Simulation summary

Crystal & Symmetry & Functional & Result \\
\hline
CaPdP & Pmc21 & r²SCAN & cell volume V 237.7 Å³; number of atoms in the cell 12; volume per atom 19.81 Å³ \\
Mg$_2$CuIn & P6$_3$/mmc, hexagonal & r²SCAN & volume of the unit cell (8 atoms) 153.1 Å³; volume per atom 19.14 Å³ \\
YScGaGe & Amm2 & r²SCAN & conventional cell volume (8 atoms) 171.2 Å³ \\
NaCl-type CdSe & - & GGA-PBEsol & unit cell volume (Z = 4) 179.4 Å³ \\
TiSiO$_4$ & F$\bar{4}$3m, cubic & r²SCAN & unit cell volume 491.1 Å³; number of formula units Z 4; volume per atom 20.46 Å³ \\
InGa3N3As & P3m1 & BEEF-vdW & volume of the unit cell (Z = 1) 125.6 Å³ \\
Cd$_4$Se$_3$Te & Cm, monoclinic & HISS & unit-cell volume 480.0 Å³; number of formula units Z 2; volume per atom 30.00 Å³ \\
HfZrN$_2$ & C2/m, monoclinic & GGA-PBE & unit cell volume 191.3 Å³; number of formula units Z 4 \\